r2SCAN meta-GGA predicts that sphalerite-type cadmium selenide has a ⟨ε<sub>static</sub>⟩ of 9.9, a mean energy ⟨ħω⟩ of the polar phonon modes of 26 meV and an average phonon energy ⟨ħω⟩ of 15 meV. Measurements on CdSe (P63mc) find a static permittivity of 10.2 (300 K).